1. amorphous Ge29Ga28Te26Se17: r²SCAN+rVV10 (remark: a learned potential made the glass) density ρ 5.186 g/cm³, Young's modulus of elasticity 43.066 GPa, mean coordination 3.397, avg. bond length 2.561 angstrom, energy of formation from the elements -0.194 eV per atom
2. Gd-Co-Zn compound Gd₃Co₂Zn in P4/mmm: DFT-PBEsol (remark: doubtful) density ρ 9.302 g/cm³, average nearest-neighbor distance 2.898 angstrom, unit-cell edge length a 3.356 angstrom, lattice constant c 10.38 angstrom, average first-shell bond length around the Gd site 3.097 angstrom
3. magnesium zirconium tin nitride (Mg₂Zr₃Sn₃N) in P6₃/mcm: DFT-r2SCAN density ρ 6.54 g/cm³, signed distance to the hull of all other phases (positive above) 88 meV atom⁻¹, atomization energy per atom 4.57 eV per atom, density of states at the Fermi level 0.51 per eV per atom
4. Rb₂MoI₄Br₂ in I4/mmm: DFT-r2SCAN density ρ 4.432 g/cm³, average nearest-neighbor distance 2.946 angstrom, unit-cell edge length a 8.247 angstrom, lattice constant c 10.29 angstrom, average first-shell bond length around the I site 2.796 angstrom
5. a-Fe₆₇Co₂₁B₁₂: DFT-r2SCAN (remark: a learned potential made the glass) density ρ 7.688 g/cm³, mean coordination 12.41, avg. bond length 2.509 angstrom, energy of formation from the elements 0.052 eV per atom
6. Ba2NiRh in R3m: r²SCAN+rVV10 (remark: elastically unstable) density ρ 5.49 g/cm³
7. stannite-type Cu₂ZnSiTe₄: r²SCAN+rVV10 density ρ 5.80 g/cm³, signed distance to the hull of all other phases (positive above) 11 meV atom⁻¹, atomization energy per atom 3.30 eV per atom; vs observed: density = 5.77 g/cm³ (stannite, 300 K, X-ray)
8. CsLa₇Al₄Ge₄As₂Te₂ in R3̄m: r²SCAN+rVV10 density ρ 5.68 g/cm³, signed distance to the hull of all other phases (positive above) 49 meV atom⁻¹, atomization energy per atom 4.80 eV per atom, density of states at the Fermi level 0.30 per eV per atom
9. Ni-Ta-Al compound Ni₂TaAl in Fm3̄m: r²SCAN+rVV10 density ρ 10.43 g/cm³, signed distance to the hull of all other phases (positive above) 14 meV atom⁻¹, atomization energy per atom 5.92 eV per atom, density of states at the Fermi level 0.51 per eV per atom
10. non-crystalline SnO₂-ZnO-SiO₂ (molar ratio 65:23:12): r²SCAN+rVV10 (remark: a learned potential made the glass) density ρ 5.928 g/cm³, Young's modulus of elasticity 117.957 GPa, avg. CN of cations 5.327, avg. bond length 2.014 angstrom, energy of formation from the elements -1.866 eV per atom
11. amorphous Si89B6Al5 oxynitride with 45% N: r²SCAN+rVV10 (remark: a learned potential made the glass) density ρ 2.65 g/cm³
12. non-crystalline Ta₂O₅-Nb₂O₅ (molar ratio 59:41): r²SCAN+rVV10 (remark: a learned potential made the glass) density ρ 6.00 g/cm³
13. MgAl₂SiN₄ in Pmn2₁: r²SCAN+rVV10 density ρ 3.22 g/cm³, signed distance to the hull of all other phases (positive above) 4 meV atom⁻¹, atomization energy per atom 5.71 eV per atom
14. lanthanum iridium silicide (La₂IrSi₃) in P6/mmm: DFT-r2SCAN density ρ 7.06 g/cm³, signed distance to the hull of all other phases (positive above) -48 meV atom⁻¹, atomization energy per atom 5.82 eV per atom, density of states at the Fermi level 0.33 per eV per atom
15. BeGa2GeN4 in Pmn21: r²SCAN+rVV10 density ρ 5.61 g/cm³, signed distance to the hull of all other phases (positive above) 18 meV atom⁻¹, atomization energy per atom 4.88 eV per atom
16. Cd-Zn compound Cd₂Zn in P3̄m1: r²SCAN+rVV10 density ρ 8.41 g/cm³, atomization energy per atom 1.36 eV per atom, density of states at the Fermi level 0.303 per eV per atom
17. DyZrNS₂ in C2/m: DFT-r2SCAN density ρ 5.64 g/cm³, signed distance to the hull of all other phases (positive above) 52 meV atom⁻¹
18. Ba-Al-Sn compound BaAlSn₃ in Cm: DFT-r2SCAN density ρ 5.55 g/cm³, signed distance to the hull of all other phases (positive above) 3 meV atom⁻¹, atomization energy per atom 3.50 eV per atom, density of states at the Fermi level 0.11 per eV per atom
19. Mg2HgNi3O6 in R-3m: r²SCAN+U density ρ 6.99 g/cm³, signed distance to the hull of all other phases (positive above) 27 meV atom⁻¹
20. ErTiSi in P4/nmm: DFT-r2SCAN density ρ 6.70 g/cm³, signed distance to the hull of all other phases (positive above) -34 meV atom⁻¹, density of states at the Fermi level 0.41 per eV per atom
21. AgCuCdSiTe₄ in I4̄: r²SCAN+rVV10 density ρ 5.84 g/cm³, signed distance to the hull of all other phases (positive above) 12 meV atom⁻¹, atomization energy per atom 3.11 eV per atom
22. lanthanum nickel germanide (LaNi₂Ge) in R3̄m: DFT-r2SCAN density ρ 7.585 g/cm³, average nearest-neighbor distance 2.542 angstrom, unit-cell edge length a 4.085 angstrom, lattice constant c 14.95 angstrom, mean bond length between the Ge site and its 6 nearest neighbours 2.404 angstrom
23. La-Ga-Bi compound La₁₀Ga₃Bi₃ in P6̄2m: DFT-r2SCAN density ρ 6.94 g/cm³
24. Hf-Ni-Pt compound HfNiPt₆ in P4/mmm: DFT-r2SCAN density ρ 19.1 g/cm³
25. La-Mg-Ru compound La₂Mg₂Ru in C2/c: DFT-r2SCAN density ρ 5.34 g/cm³
26. amorphous Ge59Ta31Zr5Te5 oxide: r²SCAN+rVV10 (remark: a learned potential made the glass) density ρ 5.33 g/cm³
27. strontium copper antimonide (SrCu₂Sb₂) in P4/nmm: DFT-r2SCAN density ρ 6.79 g/cm³
28. Zr3As in P42/n: DFT-r2SCAN density ρ 6.97 g/cm³, signed distance to the hull of all other phases (positive above) -48 meV atom⁻¹, atomization energy per atom 5.82 eV per atom, density of states at the Fermi level 0.68 per eV per atom
29. Cu-In compound Cu₂In₃ in I4/mmm: r²SCAN+rVV10 density ρ 7.87 g/cm³, signed distance to the hull of all other phases (positive above) 167 meV atom⁻¹, atomization energy per atom 3.14 eV per atom, density of states at the Fermi level 0.39 per eV per atom
30. CuRu₂OI₆ in P2/c: r²SCAN+rVV10 density ρ 5.93 g/cm³, signed distance to the hull of all other phases (positive above) 63 meV atom⁻¹, atomization energy per atom 3.17 eV per atom, density of states at the Fermi level 0.49 per eV per atom
31. Ag₄MnO₃S in Pm: r²SCAN+rVV10 density ρ 7.30 g/cm³, signed distance to the hull of all other phases (positive above) 217 meV atom⁻¹, atomization energy per atom 3.83 eV per atom
32. non-crystalline In₂O₃-SnO₂-Ga₂O₃ (38.7 mol% SnO₂ and 16.9 mol% Ga₂O₃, balance In₂O₃): r²SCAN+rVV10 (remark: a learned potential made the glass) density ρ 6.508 g/cm³, Young's modulus of elasticity 114.739 GPa, avg. CN of cations 5.513, avg. bond length 2.091 angstrom, energy of formation from the elements -1.818 eV per atom